Compound, Space group, Case, Method, Remark, Result
Fe₂Ti₃Nb(PO₄)₆, P1, -, r2SCAN+U, -, magnetic moment per atom 0.00 μB per atom
La₆TeBr₈, R-3, -, r2SCAN+rVV10, -, dip position in the reflection spectrum 530 nm; reflectance at the dip 35 %
RbAc(SeO₃)₂, Cc, -, r²SCAN, -, per-atom electron population of the occupied Rb(4p) states 6.0; band center ε_4p − E_VBM of occupied Rb states -8.69 eV; per-atom electron population of the occupied Ac(6d) states 1.0; band center ε_6d − E_VBM of occupied Ac states -3.00 eV; per-atom electron population of the occupied Ac(5f) states 0.4; band center ε_5f − E_VBM of occupied Ac states -2.46 eV
Sc₆SbAs₃Se₂, C2, -, r²SCAN, -, average Sc-site bond length (6 nearest neighbors) 2.773 Å
CuAuSn(110) slab, I4/mmm, terminated by a half-occupied layer of Cu over AuSn, r²SCAN, -, WF 4.48 eV
Cs₂LiAlCl₆, Fm-3m, +2.25% biaxial (111) strain at constant perpendicular cell length, GGA-PBEsol, -, lowest optical phonon frequency at Γ (imaginary shown as negative) 33.32 cm^-1
Sb2Te, P-3m1, -, r2SCAN+rVV10, -, G 8 GPa; modulus of elasticity 21 GPa
MnFe₃Co, I4mm, -, r²SCAN, doubtful, cell volume per atom 12.0 Å^3/atom